Compound, Space group, Theory, K0 [GPa]
C₂H₃CdCl₂N₃S, P2₁/c, r2SCAN+rVV10, 20
Co₂HfSi₂, I4/mmm, PET-OMAD-S (machine-learned potential), 189
Ti3Ir2Ga3, P-62m, PBEsol, 164
Nb2Co2InSb, I-42d, r2SCAN, 167
La₂Pd₃InGa₄, P4̄m2, r2SCAN, 98
Nb5GaSb2, I4/mcm, r2SCAN, 174
Sr₅GeTe₃, Cmcm, r2SCAN+rVV10, 30
TiV₂C₂, Immm, SevenNet-l3i5 (machine-learned potential), 218
As₂TeSe₂, P2₁/c, r2SCAN+D4, 19
Mn₄Co₁₁Ga₅, R3̄m, r2SCAN, 183
BaHfF6, R-3m, PET-MAD-S 1.6 (machine-learned potential), 57
HfZrZn, Fmmm, r2SCAN, 111
Cd2SPo, I-42d, LDA, 58
Ni5Si3, Cmmm, r2SCAN, 222
Ba₂Pd₆InP, R3̄m, r2SCAN, 82
BiSbSeTe2, P2/m, rVV10, 35